Simulation summary

We ran r2SCAN+rVV10 on tetragonal Zn3BeTe4 (space group I-42m) (temp. 600 K) and found that its frequency ω at which the normalized cumulative κ_L of 100 nm grains reaches 50% is 47 cm⁻¹ and its frequency ω at which the normalized cumulative κ_L of 100 nm grains reaches 90% is 98 cm⁻¹. We ran HSE on monoclinic Na2AgCeBr6 (space group C2) and found that its computed smallest direct gap is 4.68 eV. We ran r²SCAN on V5Ir2Pt4 (space group Pbam) and found that its cell volume per atom is 14.3 Å^3/atom. When trigonal Ba3Bi2ZnO9 (space group P-3m1) is calculated with r²SCAN, the V_zz at the Bi nucleus is 8.16 ×10²¹ V/m², the asymmetry parameter η of the Bi EFG tensor is 0.00, the Bi quadrupolar coupling constant C_Q (absolute value) is 83.3 MHz, the max. NQR freq. (Bi) is 13.9 MHz, the V_zz at the Zn nucleus is -0.40 ×10²¹ V/m² and the asymmetry parameter η of the Zn EFG tensor is 0.00. When rhombohedral Ag3Bi3TiS8 (space group R-3m) is calculated with r²SCAN, the distance to the convex hull is 30 meV/atom, the cohesive energy is 3.44 eV per atom, the ρ_calc is 6.09 g/cm^3 and the DFT+SOC formation energy is -0.463 eV per atom. When the P-1 HfZrO4(101)/Pm-3m NiAl(110) interface is calculated with r2SCAN+rVV10 (remark: this method missed its lab check), the film's static dielectric constant along the surface normal is 17.3. We ran PBEsol+DMFT at 600 K with a fixed double counting on monoclinic YTh4CoPd14 (space group C2/m) (double counting: fixed, bands: pbesol, kelvin: 600) and found that its smaller of the magnetic-ion shares of the valence and conduction band edge states in DMFT, taken as 0 when no gap exists or a wide band sets it is 0.00 %. We ran r2SCAN with HSE06 band edges on the interface between Ti2AlC and 6H-SiC(000-1) (remark: this method failed its lab check) and found that its n-type Schottky barrier is 0.40 eV and its p-type Schottky barrier is 2.50 eV.